Sc8AsP3Sb4 (I4/mmm) was studied in r2SCAN+SOC, where its unit cell volume equals 717.6 Å³ and its number of formula units Z equals 2.
Bi3Te2Se (P3m1) was studied in GFN1-xTB (tight binding), where its unit cell volume (12 atoms) equals 351.8 Å³ and its volume per atom equals 29.32 Å³.
Cd6SeTe5 (P3m1) was studied in HSE06, where its unit cell volume (Z = 1) equals 411.2 Å³.
Tb10Ru3Fe3Ga4 (R3) was studied in PBE, where its unit cell volume (hexagonal axes) equals 1295 Å³ and its number of atoms in the cell equals 60.
Within vdW-DF3-opt1, CaPdTe (P-6m2) is found to have a unit cell volume (3 atoms) of 72.17 Å³.
Y4As2Te3 (R-3m) was studied in r2SCAN+rVV10, where its unit cell volume (hexagonal axes) equals 811.6 Å³ and its number of formula units Z equals 3.
copper(II) sulfide (CuS) (P6_522) was studied in PBE, where its unit cell volume (Z = 6) equals 189.2 Å³.
Within MACE-MPA-0 (machine-learned potential), Sr2Ga2Al (Immm) (remark: doubtful: it relaxed to a cell whose proportions differ from the given one's by over 8%) is found to have a unit cell volume (10 atoms) of 279.0 Å³ and a volume per atom of 27.90 Å³.
Al2GaP2As (P3m1) was studied in r²SCAN, where its unit cell volume (6 atoms) equals 127.1 Å³.
Within r²SCAN, TiNbB (P3m1) is found to have a unit cell volume (Z = 1) of 43.46 Å³ and a volume per atom of 14.49 Å³.
Within PET-MAD-S 1.6 (machine-learned potential), cubic antiperovskite Li3OI is found to have a unit cell volume of 70.69 Å³, a number of atoms in the cell of 5 and a volume per atom of 14.14 Å³.
Within r²SCAN, TlPbBr3 (Pnma) is found to have a unit cell volume of 677.2 Å³, a number of formula units Z of 4 and a volume per atom of 33.86 Å³.